BaGe2O5 (Cmce), interstitial H by r2SCAN, against HSE06's band edges => formation energy of interstitial H⁺ at the valence-band top, from H2 gas -2.41 eV